Ag$_8$Cu$_8$Zn$_8$Sn$_7$OsSe$_{32}$ [I$\bar{4}$] was studied in HSEsol, where its volume of the unit cell equals 3050 Å³, its number of atoms in the cell equals 128 and its volume per atom equals 23.83 Å³.